Cu5Si (P-62m) by GGA-PBEsol → C33 300.2 GPa, C44 57.10 GPa, ν_VRH 0.361, longitudinal acoustic velocity (polycrystalline average) 5.353 km s⁻¹, isotropic aggregate VS 2.495 km s⁻¹, θD^el 371.4 K
szomolnokite (FeSO4·H2O) (C2/c) by r2SCANh → C33 69.1 GPa, C44 24.2 GPa, C66 30.4 GPa
GaMn3Hf2 (R-3m) by HSE → C33 251.0 GPa, C44 75.13 GPa, ν_VRH 0.314, longitudinal acoustic velocity (polycrystalline average) 4.974 km s⁻¹, isotropic aggregate VS 2.592 km s⁻¹, θD^el 354.5 K
InNb4C2Se (P-6m2) by GGA-PBEsol → C33 298.2 GPa, C44 119.8 GPa, ν_VRH 0.259, longitudinal acoustic velocity (polycrystalline average) 6.261 km s⁻¹, isotropic aggregate VS 3.570 km s⁻¹, θD^el 480.2 K